[MS-PBEl] Sc6MgZnN2 (R32, no. 155) (remark: doubtful: the average over energy may be far from the value at the Fermi level itself, and can even change the other way): density of states within about 0.2 eV of the Fermi level = 0.684 states/eV per atom
[TPSS] YNi2Ga (R-3m, no. 166): density of states within about 0.2 eV of the Fermi level = 0.593 states/eV per atom, mean Fermi velocity = 4.964 10⁵ m/s